First-principles data

With PBE, we obtain for Al2Ir in P4/mmm a unit-cell volume (Z = 1) of 51.75 Å³.
With PBEsol, we obtain for MgCaRh2Ge2 in P4mm a unit-cell volume of 110.7 Å³ and a number of atoms in the cell of 6.
Calculations on PbGePBi in R3m with PBE yield a unit-cell volume (hexagonal axes) of 384.1 Å³ and a number of atoms in the cell of 12.
Calculations on indium bismuthide in P4/nmm with PBE+D3 yield a unit-cell volume of 122.2 Å³ and a number of atoms in the cell of 4.
Calculations on silver nickelate in C2/m with r2SCAN yield a unit-cell volume (8 atoms) of 85.43 Å³.
Calculations on BaSrZn2Si2 in P4mm with r2SCAN yield a unit-cell volume of 146.9 Å³ and a number of atoms in the cell of 6.
With r²SCAN+rVV10, we obtain for aluminum thiophosphate in I222 a unit-cell volume of 292.9 Å³ and a number of formula units Z of 2.
With PBEsol, we obtain for K2ThSnSeS3 in Pm a unit-cell volume of 224.6 Å³, a number of atoms in the cell of 8 and a volume per atom of 28.07 Å³.
Calculations on SrHOBr in P6_3mc with PET-OMAD-S (machine-learned potential) yield a unit-cell volume of 156.3 Å³ and a number of formula units Z of 2.
With HSE06, we obtain for TlCuZrS3 in Cmcm a unit-cell volume of 525.6 Å³ and a number of formula units Z of 4.
Calculations on NaCr3Se5 in Cmcm with r2SCAN yield a unit-cell volume of 731.2 Å³ and a number of atoms in the cell of 36.
Calculations on Ti3Mo2Zn in P4/mmm with TPSS yield a unit-cell volume of 93.28 Å³ and a number of formula units Z of 1.
With PBEsol, we obtain for CaAuP in P6_3/mmc a unit-cell volume (Z = 2) of 121.5 Å³.
Calculations on ZrNbAl in I4_1md with r2SCAN yield a unit-cell volume (Z = 40) of 2240 Å³.
With vdW-DF2, we obtain for TiIrPdCu in F-43m a unit-cell volume of 247.5 Å³ and a number of formula units Z of 4.
Calculations on TiNiSi in F-43m with MACE-MPA-0 (machine-learned potential) yield a unit-cell volume of 173.3 Å³ and a number of formula units Z of 4.
Calculations on Cs2AgAs2O7 in Cm with r2SCAN yield a unit-cell volume (Z = 2) of 474.0 Å³.
Calculations on boron nitride in F-43m with PET-OMat-S (machine-learned potential) yield a unit-cell volume of 47.55 Å³, a number of formula units Z of 4 and a volume per atom of 5.944 Å³.
With vdW-DF3-opt1, we obtain for CdSiN2 in I-42d a unit-cell volume of 189.7 Å³ and a number of atoms in the cell of 16.
With MACE-MPA-0 (machine-learned potential), we obtain for TaNbP2O10 in P4mm a unit-cell volume of 175.1 Å³ and a number of atoms in the cell of 14.
Calculations on LiY2NiO6 in P21/c with r2SCAN yield a unit-cell volume of 208.8 Å³ and a number of formula units Z of 2.
With PBEsol, we obtain for NaLi2Rh3O6 in C2/m a unit-cell volume (24 atoms) of 236.1 Å³.
With PBEsol, we obtain for rocksalt tin monosulfide a unit-cell volume of 188.3 Å³ and a number of formula units Z of 4.
Calculations on Pd3CuAu in C2/c with r2SCAN yield a unit-cell volume of 296.6 Å³ and a number of atoms in the cell of 20.